Crystal	Space group	System	Theory	Vibrational free energy at 300 K by SCPH in a potential corrected to PBEsol [meV per atom]	Vibrational entropy at 300 K by SCPH in a potential corrected to PBEsol [J/(mol K)]	Temperature from which it is stable by SCPH in a potential corrected to PBEsol [K]
KScOF2	#123	temperature: 300	self-consistent phonons (a learned potential corrected by PBEsol, on DFT's structure as the potential relaxed it when warm)	7.2	129.5	0.0